First-principles data

SnPtU (space group #216) was studied in r2SCAN meta-GGA, where its U 6d electron count per atom (filled states) equals 2.8, its occupied U 6d band center relative to the Fermi level equals -2.76 eV, its U 5f electron count per atom (filled states) equals 2.8, its occupied U 5f band center relative to the Fermi level equals -0.95 eV, its Pt 5d electron count per atom (filled states) equals 8.7 and its occupied Pt 5d band center relative to the Fermi level equals -3.86 eV.
Within r²SCAN+rVV10, Zn<sub>3</sub>AsI<sub>3</sub> (space group #6) is found to have an I 5p electron count per atom (filled states) of 5.5 and an occupied I 5p band center relative to the valence band maximum of -2.67 eV.
LaNiO<sub>4</sub> (space group #2) was studied in r²SCAN+U, where its La 5d electron count per atom (filled states) equals 1.0, its occupied La 5d band center relative to the valence band maximum equals -3.05 eV, its La 4f electron count per atom (filled states) equals 0.2, its occupied La 4f band center relative to the valence band maximum equals -1.86 eV, its Ni 3d electron count per atom (filled states) equals 8.0 and its occupied Ni 3d band center relative to the valence band maximum equals -3.91 eV.
Within r2SCAN meta-GGA, CuIr<sub>3</sub> (space group #166) is found to have an Ir 5d electron count per atom (filled states) of 7.9, an occupied Ir 5d band center relative to the Fermi level of -3.83 eV, a Cu 3d electron count per atom (filled states) of 9.7 and an occupied Cu 3d band center relative to the Fermi level of -2.93 eV.
Within r2SCAN meta-GGA, Sr10Al2ClF25 (space group Fd-3m) is found to have an Al 3p electron count per atom (filled states) of 0.5, an occupied Al 3p band center relative to the valence band maximum of -3.98 eV, a Cl 3p electron count per atom (filled states) of 5.8, an occupied Cl 3p band center relative to the valence band maximum of -0.10 eV, a F 2p electron count per atom (filled states) of 5.8 and an occupied F 2p band center relative to the valence band maximum of -1.93 eV.
Within r2SCAN meta-GGA, IrLaAs (space group #194) is found to have a La 5d electron count per atom (filled states) of 2.0, an occupied La 5d band center relative to the Fermi level of -2.72 eV, a La 4f electron count per atom (filled states) of 0.2, an occupied La 4f band center relative to the Fermi level of -1.69 eV, an Ir 5d electron count per atom (filled states) of 8.1 and an occupied Ir 5d band center relative to the Fermi level of -2.47 eV.
Within r2SCAN meta-GGA, OsSc<sub>3</sub>O (space group #63) is found to have a Sc 3d electron count per atom (filled states) of 1.8, an occupied Sc 3d band center relative to the Fermi level of -2.24 eV, an Os 5d electron count per atom (filled states) of 7.3, an occupied Os 5d band center relative to the Fermi level of -2.29 eV, an O 2p electron count per atom (filled states) of 5.0 and an occupied O 2p band center relative to the Fermi level of -6.12 eV.
Within r²SCAN+rVV10, orthorhombic BaI<sub>2</sub> (space group #62) is found to have a Ba 5p electron count per atom (filled states) of 6.0, an occupied Ba 5p band center relative to the valence band maximum of -12.30 eV, an I 5p electron count per atom (filled states) of 5.7 and an occupied I 5p band center relative to the valence band maximum of -1.25 eV.
NiMoO<sub>9</sub>P<sub>2</sub> (space group #62) was studied in r²SCAN+U, where its Ni 3d electron count per atom (filled states) equals 8.2, its occupied Ni 3d band center relative to the valence band maximum equals -2.75 eV, its Mo 4d electron count per atom (filled states) equals 3.3, its occupied Mo 4d band center relative to the valence band maximum equals -5.46 eV, its P 3p electron count per atom (filled states) equals 1.0 and its occupied P 3p band center relative to the valence band maximum equals -5.80 eV.
Within r2SCAN meta-GGA, PdMg<sub>3</sub>Y<sub>3</sub>Ge<sub>2</sub> (space group #189) is found to have a Ge 4p electron count per atom (filled states) of 3.6 and an occupied Ge 4p band center relative to the Fermi level of -2.28 eV.
Within r²SCAN+U, Np<sub>2</sub>Cs<sub>3</sub>OCl<sub>10</sub> (space group #12) is found to have a Cs 5p electron count per atom (filled states) of 6.0, an occupied Cs 5p band center relative to the valence band maximum of -6.20 eV, a Np 6d electron count per atom (filled states) of 1.6, an occupied Np 6d band center relative to the valence band maximum of -2.50 eV, a Np 5f electron count per atom (filled states) of 3.7 and an occupied Np 5f band center relative to the valence band maximum of -1.01 eV.
Zn<sub>2</sub>Ir<sub>2</sub>FeMnTa<sub>2</sub> (space group #115) was studied in r2SCAN meta-GGA, where its Ir 5d electron count per atom (filled states) equals 8.0, its occupied Ir 5d band center relative to the Fermi level equals -3.48 eV, its Zn 3d electron count per atom (filled states) equals 9.9 and its occupied Zn 3d band center relative to the Fermi level equals -7.34 eV.
Ti<sub>2</sub>ZrN<sub>4</sub> (space group #63) was studied in r2SCAN meta-GGA, where its Zr 4d electron count per atom (filled states) equals 2.0, its occupied Zr 4d band center relative to the Fermi level equals -3.60 eV, its Ti 3d electron count per atom (filled states) equals 2.2, its occupied Ti 3d band center relative to the Fermi level equals -3.55 eV, its N 2p electron count per atom (filled states) equals 4.1 and its occupied N 2p band center relative to the Fermi level equals -3.21 eV.
BaPd3Si2 (space group C2/m) was studied in r2SCAN meta-GGA, where its Ba 5p electron count per atom (filled states) equals 6.0, its occupied Ba 5p band center relative to the Fermi level equals -13.62 eV, its Pd 4d electron count per atom (filled states) equals 9.3, its occupied Pd 4d band center relative to the Fermi level equals -3.57 eV, its Si 3p electron count per atom (filled states) equals 3.0 and its occupied Si 3p band center relative to the Fermi level equals -3.40 eV.
Within r2SCAN meta-GGA, Mg3Pt2 (space group C2/m) is found to have a Pt 5d electron count per atom (filled states) of 9.5 and an occupied Pt 5d band center relative to the Fermi level of -3.28 eV.
PuNiTlF<sub>6</sub> (space group #163) was studied in r²SCAN+U, where its Pu 6d electron count per atom (filled states) equals 0.9, its occupied Pu 6d band center relative to the valence band maximum equals -5.85 eV, its Pu 5f electron count per atom (filled states) equals 5.2, its occupied Pu 5f band center relative to the valence band maximum equals -0.48 eV, its F 2p electron count per atom (filled states) equals 5.6 and its occupied F 2p band center relative to the valence band maximum equals -5.25 eV.